Calculated properties

Crystal, Space group, Theory, Result
rhombohedral NiTeF6, "R-3, rhombohedral", r2SCAN+U, Neel temperature 11 K; mean field temperature 15 K; Curie Weiss temperature -18 K; magnon bandwidth 4.7 meV; fastest magnon speed 2.8 km/s; slowest magnon speed 2.2 km/s
Ti2PtZn2, I4/mmm, DFT (r2SCAN), Neel temperature 243 K; mean field temperature 462 K; Curie Weiss temperature 371 K; magnon bandwidth 616 meV; fastest magnon speed 24 km/s
orthorhombic KLuFeO3, "Cmcm, orthorhombic", r2SCAN+U, Neel temperature 8.4 K; mean field temperature 21 K; Curie Weiss temperature -21 K; magnon bandwidth 2.8 meV; fastest magnon speed 1.4 km/s
tetragonal Sr2MnTiO6, "P4/mmm, tetragonal", DFT (r2SCAN), Neel temperature 110 K; mean field temperature 204 K; Curie Weiss temperature -228 K; magnon bandwidth 36 meV; fastest magnon speed 18 km/s; slowest magnon speed 9.8 km/s